Simulation summary

r2SCAN+U gives Cr$_{2}$TcO$_{6}$ in No. 136 a cell volume V (18 atoms) of 182.2 Å³.
r2SCAN+U predicts that Tl$_{3}$Cu$_{2}$HgF$_{9}$ in No. 5 has a cell volume V of 461.7 Å³ and a number of atoms in the cell of 30.
r2SCAN gives In$_{2}$AlGaS$_{4}$ in No. 1 a cell volume V (8 atoms) of 192.1 Å³.
r2SCAN predicts that La$_{2}$Ir$_{2}$Zn in No. 15 has a cell volume V of 444.0 Å³ and a number of atoms in the cell of 20.